compound, space group, system, theory, remark, defect formation enthalpy with the Fermi energy at midgap [eV]
Na2CuH3, "Cmce, no. 64", "substitutional cobalt impurity at the copper site, at the chemical potentials of the host's decomposition phases", r2SCAN with HSE06 band edges, -, 1.50
Bi6SeO12, "R-3, no. 148", "native oxygen interstitial, at the chemical potentials of the host's decomposition phases", r2SCAN with HSE06 band edges, -, 1.01
Cs2Ba3Cu2Sb2S10, "C2/m, no. 12", "substitutional bromine impurity at the sulfur site, lattice site 8j, frac. coords. 0.17 0.26 0.23, grown under conditions where the defect forms most readily", r2SCAN+rVV10 with HSE06 band edges, further charges may be stable, 0.93
Ag4CdSi2S7, "Cc, no. 9", "antisite silver on the cadmium sublattice, growth conditions most conducive to defect formation", r2SCAN with HSE06 band edges, further charges may be stable, -0.43
MgZn3Se4, P-43m, "Mg vacancy, in the growth that favours it most", r2SCAN with HSE06 band edges, further charges may be stable, 1.31
Sr2ZnN2, "I4/mmm, no. 139", "antisite nitrogen on the zinc sublattice, growth conditions most conducive to defect formation", r2SCAN with HSE06 band edges, further charges may be stable, 1.69
Sr2GaNbO6, "I4/m, no. 87", "vacancy on the oxygen sublattice, Wyckoff position 4e (0, 0, 0.25), at the chemical potential limit most favorable to the defect", r2SCAN with HSE06 band edges, further charges may be stable, 0.04
ordered Mg0.4Cd0.6Se, "I-4m2, no. 119", "antisite magnesium on the cadmium sublattice, Wyckoff position 2a at (0, 0, 0), chemical potentials most favourable to the defect", r2SCAN+rVV10 with HSE06 band edges, -, 0.01
K2SrP4O12, I-4, "Li on Sr's site, in the growth that favours it most", r2SCAN with HSE06 band edges, further charges may be stable, -0.26
Rb2Zn2AsP, "P-6m2, no. 187", "vacancy on the phosphorus sublattice, growth conditions most conducive to defect formation", r2SCAN+rVV10 with HSE06 band edges, further charges may be stable, 2.15
MgZnSeS, "P3m1, no. 156", "substitutional lithium impurity at the zinc site, growth conditions most conducive to defect formation", r2SCAN with HSE06 band edges, -, 0.00
monazite-type SrSeO4, -, "substitutional nitrogen impurity at the oxygen site, 4e site (0.33, 0.61, 0.02), in equilibrium with the decomposition products of the host", r2SCAN with HSE06 band edges, further charges may be stable, 4.53
Cs3LiTi7O16, "P1, no. 1", "vacancy on the oxygen sublattice, Wyckoff position 1a at (0.15, 0.44, 0.23), chemical potentials most favourable to the defect", r2SCAN with HSE06 band edges, further charges may be stable, -1.88
ordered GeSe0.25S0.75, "P-1, no. 2", "vacancy on the sulfur sublattice, 2i site at (0.3, 0.81, 0.85), under the growth conditions most favorable for the defect", r2SCAN+rVV10 with HSE06 band edges, further charges may be stable, 1.79
orthorhombic Ca2Sn, -, "substitutional antimony impurity at the tin site, growth conditions most conducive to defect formation", r2SCAN with HSE06 band edges, further charges may be stable, 0.09
In2AlAs3, I-4m2, "Sn on In's site, in the growth that favours it most", r2SCAN+rVV10 with HSE06 band edges, -, 0.00
ordered Ge0.25Si0.75, "P-4m2, no. 115", "vacancy on the germanium sublattice, growth conditions most conducive to defect formation", r2SCAN with HSE06 band edges, -, 3.78
Cu2Ga2TeS3, C2, "S on Te's site, in the growth that favours it most", r2SCAN with HSE06 band edges, "Its formation energy is below zero at every Fermi level, so either the crystal takes up this defect in bulk, or a competing phase that would limit it isn't listed", -0.14
β-BaZrF6, -, "substitutional erbium impurity at the barium site, growth conditions most conducive to defect formation", r2SCAN with HSE06 band edges, further charges may be stable, -0.96
3R-CuGaO2, -, "substitutional magnesium impurity at the copper site, growth conditions most conducive to defect formation", r2SCAN with HSE06 band edges, further charges may be stable, 2.63
ordered Ga0.75Al0.25P, "P-43m, no. 215", "substitutional oxygen impurity at the phosphorus site, growth conditions most conducive to defect formation", r2SCAN with HSE06 band edges, -, 3.39
La3CuSiSe7, P63, "Cu on La's site, in the growth that favours it most", r2SCAN+rVV10 with HSE06 band edges, -, 1.09
wurtzite BeSe, -, "substitutional bromine impurity at the selenium site, growth conditions most conducive to defect formation", r2SCAN with HSE06 band edges, -, 1.36
Ag3NbS4, "P-43m, no. 215", "vacancy on the sulfur sublattice, growth conditions most conducive to defect formation", r2SCAN+rVV10 with HSE06 band edges, further charges may be stable, 2.20
AgCuAl2Se4, "I-42m, no. 121", "hydrogen interstitial, growth conditions most conducive to defect formation", r2SCAN with HSE06 band edges, -, 1.83
Ge4Se3S, P-1, "Ga on Ge's site, site 2i at 0.24 0.87 0.38, in the growth that favours it most", r2SCAN+rVV10 with HSE06 band edges, -, 0.90
CaCuSF, "P4/nmm, no. 129", "vacancy on the copper sublattice, growth conditions most conducive to defect formation", r2SCAN with HSE06 band edges, -, -0.48
Sr2CaP2, "Ibam, no. 72", "substitutional lithium impurity at the calcium site, growth conditions most conducive to defect formation", r2SCAN+rVV10 with HSE06 band edges, -, 0.38
ordered GeTe0.25Se0.75, "Pmn21, no. 31", "vacancy on the tellurium sublattice, growth conditions most conducive to defect formation", r2SCAN+rVV10 with HSE06 band edges, "further charges may be stable; By its imaginary polar vibration the perfect crystal would distort at 0 K, and these numbers are for the undistorted form", 1.26
MoTeO6, "R-3, no. 148", "vacancy on the oxygen sublattice, at the chemical potentials of the host's decomposition phases", r2SCAN with HSE06 band edges, further charges may be stable, 0.25
ordered In0.5Al0.5Sb, "R3m, no. 160", "substitutional carbon impurity at the antimony site, Wyckoff position 3a at (0, 0, 0.62), chemical potentials most favourable to the defect", r2SCAN+rVV10 with HSE06 band edges, -, 1.96
CuGaOS, "P21/c, no. 14", "antisite oxygen on the sulfur sublattice, growth conditions most conducive to defect formation", r2SCAN with HSE06 band edges, -, 1.26